Formula, Space group, Functional, Result
hexagonal Cd3Y3PtCu2 intermetallic, "P-62m, hexagonal", DFT-PBEsol, unit cell volume 184.7 Å³; number of formula units Z 1
VO, R-3, DFT-r2SCAN, "conventional cell volume (hexagonal axes, 36 atoms) 362.2 Å³"
MnFeGaAs, P21, DFT-PBEsol, cell volume V 100.5 Å³; number of formula units Z 2
Ag2Te2S, C2/m, HISS+SOC, unit cell volume (Z = 4) 551.1 Å³; volume per atom 27.55 Å³
rhombohedral Ag3In2Sn3 intermetallic, "R-3m, rhombohedral", MACE-MPA-0 (machine-learned potential), "volume of the conventional unit cell (hexagonal axes, Z = 3) 572.0 Å³; volume per atom 23.83 Å³"
rhombohedral Ta5W3 intermetallic, "R32, rhombohedral", DFT-PBEsol, volume of the conventional unit cell (hexagonal axes) 414.0 Å³; number of formula units Z 3; volume per atom 17.25 Å³
K2CaBr4, C2/m, DFT-HSE06, cell volume V 488.7 Å³; number of formula units Z 2; volume per atom 34.90 Å³
TiNbCN, I-4m2, vdW-DF3-opt1, volume of the unit cell (Z = 4) 164.7 Å³